Computed values

crystal, space group, case, theory, remark, result
InMoN2, P63/mmc, -, r²SCAN, -, E_f -0.08 eV atom⁻¹
A15 Nb3Pt, Pm-3n, "Sc substituting for Pt, 1 in 8", GGA-PBEsol, -, energy of substitution 2.12 eV
Nb-Ir-Au compound Nb6IrAu, "Pm-3, cubic", -, r²SCAN, -, E_f -0.31 eV atom⁻¹
magnesium cobalt germanide MgCoGe, "P4/nmm, tetragonal", "(100) face, outermost layer MgCoGe, subsurface MgCoGe", r²SCAN, -, on-site magnetic moment μ of the outermost Co atoms 1.33 μ_B
TiAlN2(001) [rock salt (100)] on an InF3(01-12) substrate, -, -, r2SCAN+rVV10, -, shortest distance across the interface 1.74 angstrom; interface dipole -1.50 eV
Ba2HgO2At2, "C2/m, monoclinic", -, r2SCAN shifted to the HSE06 gap+SOC, -, long-wavelength refractive index 2.18; ε_inf 4.76; n(589 nm) 2.29; birefringence Δn at long wavelengths 0.088; birefringence Δn at 589 nm 0.115; Abbe no. 14
NaZr2AsTe2, "R-3m, rhombohedral", -, r2SCAN+rVV10, -, imaginary part of the dielectric constant due to interband transitions at 0.5 eV 24; imaginary part of the dielectric constant due to interband transitions at 0.75 eV 5.5; imaginary part of the dielectric constant due to interband transitions at 1 eV 1.9; imaginary part of the dielectric constant due to interband transitions at 1.25 eV 1.4; imaginary part of the dielectric constant due to interband transitions at 1.5 eV 4.2; imaginary part of the dielectric constant due to interband transitions at 2 eV 9.2
lanthanum rhodium iridium boride La2Rh4IrB4, "Fmmm, orthorhombic", -, r²SCAN, -, D(EF) with spin-orbit interaction 0.34 per eV per atom; E_coh (SOC) 6.22 eV atom⁻¹
LiBi4Sb3O14, C2/c, -, r²SCAN, -, theoretical smallest valence-to-conduction band gap at the same k-point 3.001 eV
gallium tin telluride Ga2SnTe, "I-42d, tetragonal", 600 K, r2SCAN+rVV10, -, median mean free path of heat-carrying phonons 83 nm; median vg (heat carriers) 2.1 km/s; median lifetime of heat-carrying phonons 43 ps
NH4FePO4·H2O, "Pc, monoclinic", -, r2SCAN+U+rVV10 shifted to the HSE06 gap, -, long-wavelength refractive index 1.63; ε_inf 2.67; n(589 nm) 1.65; birefringence Δn at long wavelengths 0.035; birefringence Δn at 589 nm 0.036; Abbe no. 60
Sr-Sc-Pt-Zn compound SrScPt2Zn2, "P-3m1, trigonal", -, r²SCAN, -, NN Pt–Zn separation 2.53 angstrom; NN Sc–Pt separation 2.88 angstrom; NN Sr–Zn separation 3.40 angstrom
calcium silver fluoride CaAg2F8, "I422, tetragonal", -, r²SCAN, -, vibrational free energy F_vib at T = 50 K 50 meV per atom; vibrational free energy F_vib at T = 100 K 47 meV per atom; vibrational free energy F_vib at T = 200 K 32 meV per atom; vibrational free energy F_vib at T = 298 K 9 meV per atom; vibrational free energy F_vib at T = 600 K -101 meV per atom; vibrational free energy F_vib at T = 1000 K -304 meV per atom
cadmium zinc manganese selenide Cd3Zn12MnSe16, "I-43m, cubic", -, r²SCAN, -, E_f -0.83 eV atom⁻¹
lithium tetrafluoronickelate(II), "Imma, orthorhombic", -, r2SCAN+U, -, energy separation to the next valence band of the same spin 0.00 eV
Ba2YAlSe5, P-1, "Se vacancy, site 2i at 0.01 0.76 0.51", HSE, further charges may be stable, (2+/0) thermodynamic transition level above the valence band edge 1.47 eV; (2+/0) thermodynamic transition level below the conduction band edge 1.06 eV
potassium rhodium cadmium hydride KRhCdH6, "P312, trigonal", -, r²SCAN, -, in-plane electron effective mass m*ab 0.89 m_0; electron effective mass along c 0.86 m_0
Ca2TeCl2, "P-3m1, trigonal", -, HSE06+D3(BJ), -, theoretical band gap 3.57 eV
SrIn, Fdd2, -, HSE06+SOC, -, Seebeck coefficient at zero doping and 300 K with 1/τ(E) ∝ DOS(E) -31 μV K⁻¹; Seebeck coefficient at zero doping and 600 K with 1/τ(E) ∝ DOS(E) -57 μV K⁻¹; Seebeck coefficient at zero doping and 900 K with 1/τ(E) ∝ DOS(E) -64 μV K⁻¹
gadolinium hafnium oxide Gd4Hf3O12, "P-1, triclinic", -, r²SCAN, -, net magnetization 0.00 μ_B/atom
Ta(110) on LiCl(001) (rock salt structure), -, -, r2SCAN+rVV10, this method failed a lab check: a work of adhesion's change between two substrates, ideal work of separation (W_sep) 0.46 J m⁻²; work of adhesion Wad (at most 2γ_metal) 0.46 J m⁻²; wetting angle 147 deg
lutetium scandium oxide Lu3ScO6, "R-3, rhombohedral", 600 K, r²SCAN, -, lattice thermal conductivity along the a axis within a single 100 nm grain 3.9 W/(m K); grain-interior phonon thermal conductivity parallel to b at 100 nm grain size 3.9 W/(m K); κL along c in a single 100 nm grain 3.3 W/(m K)
Gd-Ni-Ga compound Gd3Ni6Ga2, "Im-3m, cubic", -, r²SCAN, -, theoretical band gap 0.00 eV
Th2CN, "P4/mmm, tetragonal", -, "Eliashberg theory (on r2SCAN's linear response, with PBEsol's spin-orbit correction)", -, "clean-limit coherence length (r2SCAN, with any SOC correction) 56 nm; λep⟨(ħω)²⟩ in r²SCAN, including any correction for spin–orbit coupling 754 meV²; ω_log (r2SCAN, with any SOC correction) 27.0 meV"